{"compound": "Sm2MgGe2", "space_group": "P4/mbm", "method": "r2SCAN meta-GGA", "absorption cross section per unit volume of a small sphere in water from 400 to 700 nm [μm²/μm³]": 11, "absorption cross section per unit volume of a small sphere in water from 700 to 1350 nm [μm²/μm³]": 4.5}
{"compound": "LaAu2", "space_group": "I4_1/amd", "method": "r2SCAN meta-GGA", "absorption cross section per unit volume of a small sphere in water from 400 to 700 nm [μm²/μm³]": 27, "absorption cross section per unit volume of a small sphere in water from 700 to 1350 nm [μm²/μm³]": 7.8}